DFT results

magnesium cadmium zinc telluride (Mg2CdZn2Te5) [I-4m2, no. 119]; r²SCAN + spin-orbit coupling; undoped carriers of each sign (900 K): 6.5e+14 per cm³